First-principles data

1. PbGe2S2Se (Cmc21, orthorhombic), on the lattice of PbSn2S2Se: HSE06 average nearest-neighbor distance ⟨dNN⟩ 2.516 Å, average of the 6 shortest interatomic distances from the Ge site 3.112 Å
2. Ba3Au2Zn2As4 (P-3m1, trigonal), +3% uniaxial strain along [1-100], other dimensions held: r2SCAN average nearest-neighbor distance ⟨dNN⟩ 2.799 Å, shortest As nearest-neighbour distance 2.537 Å, maximum first-shell bond length around arsenic 2.773 Å
3. CoPtNi5 (R3m, rhombohedral), (11-20) facet, 3.8 Å film: PBEsol average nearest-neighbor distance ⟨dNN⟩ 2.338 Å, film thickness (nucleus to nucleus) 2.769 Å, shortest interatomic distance 2.189 Å
4. MgNiO3 (R-3, rhombohedral), (0001) facet, 4.5 Å film: HSE06 average nearest-neighbor distance ⟨dNN⟩ 1.852 Å, film thickness (nucleus to nucleus) 2.992 Å, shortest interatomic distance 1.844 Å
5. TiTa5Ge3 (R3, rhombohedral), +1.6% biaxial strain in the (0001) plane, other dimensions held: r2SCAN average nearest-neighbor distance ⟨dNN⟩ 2.627 Å, shortest Ti nearest-neighbour distance 2.614 Å, maximum first-shell bond length around titanium 2.886 Å
6. Rh3ReAs4 (Pm, monoclinic), +2% biaxial strain in the (001) plane, other dimensions held: r2SCAN average nearest-neighbor distance ⟨dNN⟩ 2.463 Å, shortest Rh nearest-neighbour distance 2.462 Å, maximum first-shell bond length around rhodium 3.104 Å
7. Cs2NbCl4I2 (I4/mmm, tetragonal), (100) facet, 7.7 Å film: r2SCAN average nearest-neighbor distance ⟨dNN⟩ 2.781 Å, film thickness (nucleus to nucleus) 7.163 Å, shortest interatomic distance 2.381 Å
8. In2Ga2PAsSb2 (Amm2, orthorhombic), on the lattice of Al2In2PAsSb2: r2SCAN average nearest-neighbor distance ⟨dNN⟩ 2.552 Å, average of the 4 shortest interatomic distances from the Ga site 2.567 Å
9. ordered VSi0.5Ge0.5 (Pmmm, orthorhombic), on the lattice of Ti2SiGe: r2SCAN average nearest-neighbor distance ⟨dNN⟩ 2.622 Å, average of the 12 shortest interatomic distances from the V site 2.804 Å
10. TaPt, thin film exposing the (110) face, about 9 Å thick ({11-22} on the underlying hexagonal axes), with Cu for the outermost Pt: PBEsol average nearest-neighbor distance ⟨dNN⟩ 2.660 Å, thickness t measured between outermost atomic centres 7.854 Å, dNN between a substituted site and the rest of the film 2.590 Å
11. Na2ZrSe3 (C2/m, monoclinic), (010) facet, 17.9 Å film: PBEsol average nearest-neighbor distance ⟨dNN⟩ 2.716 Å, film thickness (nucleus to nucleus) 17.11 Å, shortest interatomic distance 2.488 Å